Simulation summary

We ran PET-OMat-S+D3(BJ) (machine-learned potential) on MgI2 [R-3m] and found that its volume of the unit cell (hexagonal axes) is 603.1 Å³ and its number of formula units Z is 6.
We ran DFT (r2SCAN) on Fe$_{3}$Pt [Fm-3m] and found that its volume of the unit cell is 207.8 Å³, its number of atoms in the cell is 16 and its volume per atom is 12.99 Å³.
When CrRh4 [I4/m] is calculated with DFT (r2SCAN), the unit cell volume (Z = 2) is 136.4 Å³.
When Li$_{4}$Co$_{3}$O$_{8}$ [P4$_{1}$32] is calculated with r²SCAN+U, the conventional cell volume is 517.2 Å³ and the number of atoms in the cell is 60.
When Sr4PdO5 [I4/m] is calculated with DFT (r2SCAN), the conventional cell volume (Z = 2) is 317.4 Å³ and the volume per atom is 15.87 Å³.
We ran DFT-PBE on ZnMn$_{2}$O$_{4}$ [I4$_{1}$/a] and found that its volume of the conventional unit cell is 305.2 Å³, its number of formula units Z is 4 and its volume per atom is 10.90 Å³.
We ran WC on LuScSbBi [R3m] and found that its cell volume V (hexagonal axes) is 321.6 Å³, its number of formula units Z is 3 and its volume per atom is 26.80 Å³.
We ran PET-MAD-S 1.6 (machine-learned potential) on YScGa [Pnma] and found that its unit-cell volume is 289.0 Å³ and its number of formula units Z is 4.
When Rb$_{2}$WCl$_{6}$ [Fm-3m] is calculated with DFT-PBE, the volume of the conventional unit cell (36 atoms) is 1068 Å³.
We ran DFT-PBE on SmFe4Ge2 (samarium iron germanide) [#58] and found that its volume of the conventional unit cell is 212.7 Å³, its number of atoms in the cell is 14 and its volume per atom is 15.19 Å³.
When HfN [R-3m] is calculated with DFT-PBEsol, the unit cell volume (hexagonal axes, 18 atoms) is 205.6 Å³.
When TiNb4N5 [Immm] is calculated with PET-MAD-S 1.6 (machine-learned potential), the cell volume V is 210.1 Å³, the number of atoms in the cell is 20 and the volume per atom is 10.51 Å³.
We ran r²SCAN+rVV10 on AsTe [Fm-3m] and found that its conventional cell volume is 203.0 Å³, its number of formula units Z is 4 and its volume per atom is 25.38 Å³.
We ran r²SCAN+rVV10 on PbLu$_{2}$Se$_{4}$ [Pnma] and found that its unit cell volume is 735.6 Å³, its number of formula units Z is 4 and its volume per atom is 26.27 Å³.
When AgCuCdSiSe4 [I-4] is calculated with optB88-vdW, the volume of the conventional unit cell is 402.1 Å³ and the number of atoms in the cell is 16.
We ran hybrid DFT (HSE06) on PdSi [P4/nmm] and found that its unit cell volume (Z = 2) is 56.25 Å³.
When HfWSe$_{4}$ [P2/m] is calculated with r²SCAN+rVV10, the cell volume is 134.7 Å³ and the number of atoms in the cell is 6.
We ran SCAN on Sc4PS4 [I4/m] and found that its conventional cell volume is 356.6 Å³ and its number of formula units Z is 2.
When Mg$_{4}$AuAl [I422] is calculated with DFT (r2SCAN), the unit cell volume is 242.4 Å³ and the number of atoms in the cell is 12.
We ran DFT (r2SCAN) on NaV2O6H [C2/c] and found that its unit-cell volume is 560.8 Å³ and its number of formula units Z is 4.
We ran GFN1-xTB (tight binding) on GeSn2Si [Cm] and found that its volume of the unit cell (16 atoms) is 463.7 Å³.
We ran DFT (r2SCAN) on Sc4Rh2AuIn [R-3m] and found that its unit cell volume (hexagonal axes) is 448.6 Å³ and its number of formula units Z is 3.
We ran DFT-PBEsol on HfTi$_{3}$CN [Amm2] and found that its volume of the conventional unit cell (Z = 2) is 158.3 Å³ and its volume per atom is 13.20 Å³.
We ran PET-OMAD-S (machine-learned potential) on GaInP2 [P3m1] and found that its cell volume V is 91.00 Å³ and its number of formula units Z is 1.